Simulation summary

Crystal & Space group & System & Method & Remark & Result \\
\hline
orthorhombic Ba3Zn8 & No. 71 & - & r2SCAN & - & 400–700 nm absorption cross section per volume of a sphere in water in the small-particle limit 32 μm²/μm³; 700–1350 nm absorption cross section per volume of a sphere in water in the small-particle limit 4.5 μm²/μm³ \\
orthorhombic YNi5Sb3 & No. 63 & - & r2SCAN & - & perceptual lightness L* 75; colour parameter a* 2; b* value 5; C* 5 \\
monoclinic YScSe3 & No. 12 & vacant Sc site, Wyckoff 2d, x = 0, y = 0.5, z = 0.5, most favourable chemical potentials for this defect & r2SCAN+rVV10 with HSE06 band edges & further charges may be stable & E_form (E_F at midgap) 1.41 eV \\
tetragonal CaCu2Zn4 & No. 139 & - & r2SCAN & - & Ca 3d projected DOS at the Fermi level (states/eV per Ca atom) 0.50; Cu 3d projected DOS at the Fermi level (states/eV per Cu atom) 0.089; Zn 3d projected DOS at the Fermi level (states/eV per Zn atom) 0.006 \\
Nb2Mn & I4/mmm & - & r2SCAN & - & electron occupation of the 4d subshell per niobium atom 4.2; E_F-referenced center of mass of the occupied Nb 4d partial DOS -2.39 eV; electron occupation of the 3d subshell per manganese atom 5.9; E_F-referenced center of mass of the occupied Mn 3d partial DOS -1.87 eV \\
monoclinic Ca2CrTaO6 & No. 11 & - & r2SCAN+U & - & electron effective mass along [101] 0.56 m_e; electron m* (∥ b) 1.4 m_e; electron effective mass along an axis tilted 2 degrees from [10−1] 1.8 m_e \\
monoclinic C14H21NO & No. 4 & - & r2SCAN+rVV10 & - & modulus of rigidity 5.3 GPa; Young's modulus E 13.8 GPa; Poisson's coefficient ν 0.31; ρ 1.27 g/cm³; B 11.8 GPa; elastic anisotropy index Aᵁ 3.0 \\
V3Sb(110) [Pm-3n]/Ti3AlN(110) [Pm-3m] stack & - & - & r2SCAN+rVV10 & - & work of separation 5.51 J m⁻²; d_min (film–substrate) 2.44 Å; contact potential difference 0.40 eV \\